Simulation summary

| Compound | Space group | Method | Result |
|---|---|---|---|
| C49-TiSi2 | - | r2SCAN+D3(BJ) | unit cell volume (12 atoms) 166.2 Å³ |
| NbTi4N5 | No. 12 | GGA-PBE | unit cell volume (20 atoms) 196.9 Å³; volume per atom 9.843 Å³ |
| AlGaSb2 | No. 156 | GGA-PBEsol | unit cell volume 115.8 Å³; number of formula units Z 1 |
| GaCu2Sc3 | No. 164 | r²SCAN | unit cell volume 211.0 Å³; number of atoms in the cell 12 |
| La3SbAs2 | No. 71 | HSE | unit cell volume 375.5 Å³; number of atoms in the cell 12 |
| defect chalcopyrite In2ZnSe4 | - | GGA-PBE | unit cell volume 397.7 Å³; number of atoms in the cell 14; volume per atom 28.41 Å³ |
| WCoSr2O6 | No. 225 | r²SCAN | unit cell volume (Z = 4) 494.4 Å³; volume per atom 12.36 Å³ |
| Ru2CoSc3 | No. 65 | r²SCAN | unit cell volume 193.1 Å³; number of formula units Z 2; volume per atom 16.09 Å³ |
| Mn3SrO4 | No. 10 | HSE | unit cell volume (Z = 1) 98.88 Å³ |
| Zr6FeSn2 | P-62m | GGA-PBEsol | unit cell volume (9 atoms) 186.4 Å³; volume per atom 20.71 Å³ |
| SrCaLu4O8 | Amm2 | GGA-PBEsol | unit cell volume 380.0 Å³; number of atoms in the cell 28 |
| Sr2SiGeO6 | No. 225 | r²SCAN | unit cell volume 414.7 Å³; number of formula units Z 4 |
| CuLi5O4 | No. 2 | r2SCAN+D3(BJ) | unit cell volume 85.49 Å³; number of atoms in the cell 10 |
| Pt6Rh2CoSc3 | No. 12 | GGA-PBEsol | unit cell volume (Z = 2) 357.9 Å³ |
| NbBiK2O6 | No. 195 | r²SCAN | unit cell volume 964.2 Å³; number of atoms in the cell 60 |
| CuAg2In | I4/mmm | DFT-LDA | unit cell volume (Z = 2) 126.2 Å³ |
| ReScRb2O6 | No. 225 | r²SCAN | unit cell volume (40 atoms) 529.2 Å³; volume per atom 13.23 Å³ |
| RuMo | No. 123 | GGA-PBEsol | unit cell volume (Z = 1) 28.69 Å³; volume per atom 14.35 Å³ |
| CdCoRuV | No. 99 | PET-OMat-S (machine-learned potential) | unit cell volume 57.74 Å³; number of formula units Z 1; volume per atom 14.43 Å³ |
| Rh6Sc4Y3B8 | No. 191 | r²SCAN | unit cell volume (21 atoms) 285.8 Å³; volume per atom 13.61 Å³ |
| GeTe | No. 186 | optB86b-vdW | unit cell volume 226.9 Å³; number of atoms in the cell 8; volume per atom 28.36 Å³ |
| Cd3ZnGe2Si2O12 | No. 1 | MACE-MPA-0 (machine-learned potential) | unit cell volume 198.3 Å³; number of formula units Z 1 |
| Nb3PdCu | I4mm | r²SCAN | unit cell volume 161.9 Å³; number of formula units Z 2 |
| In3Hg2Li3Se8 | No. 81 | PET-OMat-S (machine-learned potential) | unit cell volume (Z = 1) 447.7 Å³; volume per atom 27.98 Å³ |
| ZrHf3O | No. 221 | DFT-LDA | unit cell volume 86.11 Å³; number of formula units Z 1 |
| LuCoC2 | Amm2 | PET-OMat-S (machine-learned potential) | unit cell volume 91.01 Å³; number of atoms in the cell 8; volume per atom 11.38 Å³ |
| TiHfSi | No. 46 | GGA-PBEsol | unit cell volume 200.6 Å³; number of atoms in the cell 12 |
| Al2In3N5 | No. 8 | vdW-DF-C09 | unit cell volume 270.3 Å³; number of formula units Z 2 |
| NiOs2O6 | No. 166 | PBE+U | unit cell volume (hexagonal axes, 81 atoms) 1027 Å³ |
| monoclinic Tm2O3 | - | r²SCAN | unit cell volume (Z = 6) 388.2 Å³ |
| ScSCl | No. 59 | r2SCAN+D3(BJ) | unit cell volume 137.4 Å³; number of formula units Z 2 |
| InZnZrHf | No. 99 | DFT-LDA | unit cell volume (4 atoms) 74.68 Å³ |